Computed values

When the 193Ir Mössbauer spectrum of MoCrIr6 (P-6m2) is calculated with r²SCAN, the average isomer shift relative to Ir metal is 0.55 mm/s.

When the 193Ir Mössbauer spectrum of Ni2Ru2Ir5 (No. 2) is calculated with r²SCAN, the average isomer shift relative to Ir metal is 0.61 mm/s.

When the 193Ir Mössbauer spectrum of MgTi2CoIr2Al2 (No. 115) is calculated with r²SCAN, the average isomer shift relative to Ir metal is 1.18 mm/s.

When the 193Ir Mössbauer spectrum of SrIr4Ga6 (No. 187) is calculated with r²SCAN, the average isomer shift relative to Ir metal is 0.51 mm/s.

When the 193Ir Mössbauer spectrum of Ta2Ir2SnSi (No. 6) is calculated with r²SCAN, the average isomer shift relative to Ir metal is 1.37 mm/s.

We ran r²SCAN on the 193Ir Mössbauer spectrum of La2Ir3AlSi4 (No. 115) and found that its average isomer shift relative to Ir metal is 0.70 mm/s.

When the 193Ir Mössbauer spectrum of Ca2MnIr4P3 (No. 115) is calculated with r²SCAN, the average isomer shift relative to Ir metal is 0.16 mm/s.

When the 193Ir Mössbauer spectrum of Hf4Ir3Pd (No. 6) is calculated with r²SCAN, the average isomer shift relative to Ir metal is 1.77 mm/s.

When the 193Ir Mössbauer spectrum of Co3Ni2Ir6 (No. 2) is calculated with r²SCAN, the average isomer shift relative to Ir metal is 0.59 mm/s.

When the 193Ir Mössbauer spectrum of Sc5Ir4Al (No. 123) is calculated with r²SCAN, the average isomer shift relative to Ir metal is 1.15 mm/s.

We ran r²SCAN on the 193Ir Mössbauer spectrum of Ir5CuZn6 (Cmmm) and found that its average isomer shift relative to Ir metal is -1.13 mm/s.